Calculated properties

AgCr2O8Sc [I-4m2] by DFT (r2SCAN) => constant-volume heat capacity at 50 K 48 J/(mol K), constant-volume heat capacity at 100 K 113 J/(mol K), constant-volume heat capacity at 200 K 185 J/(mol K), constant-volume heat capacity at 298 K 223 J/(mol K), constant-volume heat capacity at 600 K 271 J/(mol K), constant-volume heat capacity at 1000 K 288 J/(mol K)
CuMnTeO6 [P42nm] by r2SCAN+U => constant-volume heat capacity at 50 K 15.3 J/(mol K), constant-volume heat capacity at 100 K 56.7 J/(mol K), constant-volume heat capacity at 200 K 127.8 J/(mol K), constant-volume heat capacity at 298 K 167.4 J/(mol K), constant-volume heat capacity at 600 K 207.0 J/(mol K), constant-volume heat capacity at 1000 K 217.8 J/(mol K)
monoclinic O6SbScSr2 by DFT (r2SCAN) => constant-volume heat capacity at 50 K 34 J/(mol K), constant-volume heat capacity at 100 K 91 J/(mol K), constant-volume heat capacity at 200 K 163 J/(mol K), constant-volume heat capacity at 298 K 198 J/(mol K), constant-volume heat capacity at 600 K 234 J/(mol K), constant-volume heat capacity at 1000 K 243 J/(mol K)
Sr2ZnN2 [I4/mmm] by DFT (r2SCAN) => constant-volume heat capacity at 50 K 28.5 J/(mol K), constant-volume heat capacity at 100 K 65.0 J/(mol K), constant-volume heat capacity at 200 K 95.5 J/(mol K), constant-volume heat capacity at 298 K 107.5 J/(mol K), constant-volume heat capacity at 600 K 119.5 J/(mol K), constant-volume heat capacity at 1000 K 122.5 J/(mol K)
pyrochlore Nd2O7Sn2 by DFT (r2SCAN) => constant-volume heat capacity at 50 K 35 J/(mol K), constant-volume heat capacity at 100 K 92 J/(mol K), constant-volume heat capacity at 200 K 174 J/(mol K), constant-volume heat capacity at 298 K 216 J/(mol K), constant-volume heat capacity at 600 K 256 J/(mol K), constant-volume heat capacity at 1000 K 267 J/(mol K)
Ba3O7Ta2 [I4/mmm] by DFT (r2SCAN) => constant-volume heat capacity at 50 K 56 J/(mol K), constant-volume heat capacity at 100 K 127 J/(mol K), constant-volume heat capacity at 200 K 211 J/(mol K), constant-volume heat capacity at 298 K 250 J/(mol K), constant-volume heat capacity at 600 K 284 J/(mol K), constant-volume heat capacity at 1000 K 294 J/(mol K)
monoclinic CuF2 by DFT (r2SCAN) => constant-volume heat capacity at 50 K 12.3 J/(mol K), constant-volume heat capacity at 100 K 31.5 J/(mol K), constant-volume heat capacity at 200 K 54.0 J/(mol K), constant-volume heat capacity at 298 K 63.6 J/(mol K), constant-volume heat capacity at 600 K 71.7 J/(mol K), constant-volume heat capacity at 1000 K 73.5 J/(mol K); vs experiment: heat capacity 65.55 J/(mol K) (298 K)
CaMoN3 [C2/m] by DFT (r2SCAN) => constant-volume heat capacity at 50 K 12.0 J/(mol K), constant-volume heat capacity at 100 K 37.5 J/(mol K), constant-volume heat capacity at 200 K 72.5 J/(mol K), constant-volume heat capacity at 298 K 91.5 J/(mol K), constant-volume heat capacity at 600 K 113.5 J/(mol K), constant-volume heat capacity at 1000 K 120.0 J/(mol K)